Simulation summary

At the SevenNet-l3i5 (machine-learned potential) level, face-centered cubic palladium shows a volume of the conventional unit cell of 61.85 Å³ and a number of atoms in the cell of 4.
According to r2SCAN, Au4Hf5In3 in P-43m has a volume of the conventional unit cell of 270.1 Å³ and a number of atoms in the cell of 12.
According to LDA, F8TlV in Amm2 has a volume of the conventional unit cell (20 atoms) of 251.5 Å³.
At the r2SCAN+rVV10 level, NbMo2O6 in P42/mnm shows a volume of the conventional unit cell (Z = 2) of 205.6 Å³.
At the rev-vdW-DF2 level, Cu2I6Mo in R-3 shows a volume of the conventional unit cell (hexagonal axes) of 857.7 Å³ and a number of formula units Z of 3.
According to r2SCAN, Co8Cr2GaIn5 in I4/mmm has a volume of the conventional unit cell of 438.1 Å³ and a number of formula units Z of 2.
According to PBEsol, Ga3AlP4 in P-43m has a volume of the conventional unit cell of 161.7 Å³ and a number of formula units Z of 1.
According to PBEsol, Mo3V5 in P4/mmm has a volume of the conventional unit cell of 109.8 Å³, a number of atoms in the cell of 8 and a volume per atom of 13.73 Å³.
At the r2SCAN level, Eu2P3Zn2 in C2/m shows a volume of the conventional unit cell (28 atoms) of 580.2 Å³.
According to PET-OMat-S (machine-learned potential), HfMgPdZr in P4mm has a volume of the conventional unit cell (Z = 1) of 80.92 Å³ and a volume per atom of 20.23 Å³.
According to PBE, zinc-blende aluminum arsenide has a volume of the conventional unit cell of 188.4 Å³ and a number of formula units Z of 4.
At the r2SCAN level, Ir2LaMg5 in Immm shows a volume of the conventional unit cell (16 atoms) of 339.4 Å³.
According to r2SCAN, Cu3Ga2IrO6 in C2/m has a volume of the conventional unit cell (Z = 2) of 271.9 Å³ and a volume per atom of 11.33 Å³.
At the PET-OMat-S (machine-learned potential) level, Mo2W in Fmmm shows a volume of the conventional unit cell of 191.1 Å³ and a number of formula units Z of 4.
According to MACE-MPA-0 (machine-learned potential), AlRh4SbZr2 in R-3m has a volume of the conventional unit cell (hexagonal axes) of 403.4 Å³ and a number of formula units Z of 3.
According to PET-OMat-S (machine-learned potential), LiSmTe2 in R-3m has a volume of the conventional unit cell (hexagonal axes) of 359.1 Å³ and a number of atoms in the cell of 12.
At the LDA+SOC level, BaGeRhSi2 in I4mm shows a volume of the conventional unit cell of 191.4 Å³ and a number of atoms in the cell of 10.
At the r2SCAN level, BaMg3O4 in P4/nmm shows a volume of the conventional unit cell of 203.7 Å³ and a number of formula units Z of 2.
According to r2SCAN, AuBi3O6 in P2/m has a volume of the conventional unit cell (Z = 1) of 154.8 Å³.
At the AM05 level, Cd3Hg2S2Se3 in R3m shows a volume of the conventional unit cell (hexagonal axes) of 837.9 Å³ and a number of formula units Z of 3.
At the HSE06 level, InPSZn in Pmn2_1 shows a volume of the conventional unit cell of 183.0 Å³ and a number of atoms in the cell of 8.
At the CHGNet 0.3.0+D3(BJ) (machine-learned potential) level, stannic oxide in P6_3/mmc shows a volume of the conventional unit cell of 353.8 Å³, a number of formula units Z of 4 and a volume per atom of 29.48 Å³.
According to PBEsol, Co5Mo in Cmmm has a volume of the conventional unit cell (12 atoms) of 130.3 Å³.
At the PBEsol level, Al3Rh4Sc in R-3m shows a volume of the conventional unit cell (hexagonal axes, 24 atoms) of 332.3 Å³.